DFT results

Crystal	Symmetry	Theory	Remark	Result
4H-elemental silicon	-	CHGNet 0.3.0 (machine-learned potential)	-	conventional cell volume (8 atoms) 162.8 Å³
Cu2CdGeTe4	I-4	DFT (r2SCAN)	-	conventional cell volume 460.0 Å³; number of formula units Z 2
AgSc7Hf16N16	Fmmm, No. 69	DFT (PBEsol)	-	conventional cell volume (Z = 4) 2205 Å³
La7Sn3C2	Cmmm, No. 65	DFT (r2SCAN)	-	conventional cell volume 696.2 Å³; number of atoms in the cell 24
K5Hf2F13	C2/m, No. 12	DFT (r2SCAN)	-	conventional cell volume 673.2 Å³; number of atoms in the cell 40; volume per atom 16.83 Å³
lithium iron dioxide	R3m, No. 160	DFT (PBE)	not the ground state	conventional cell volume (hexagonal axes) 116.3 Å³; number of formula units Z 3; volume per atom 9.693 Å³
InB5N4As2	Cm	rev-vdW-DF2	doubtful: the cell's symmetry or starting geometry may have kept it from a lower structure	conventional cell volume 329.3 Å³; number of formula units Z 2
NaHgI3	C2/m, No. 12	DFT (PBEsol)	-	conventional cell volume 784.0 Å³; number of formula units Z 4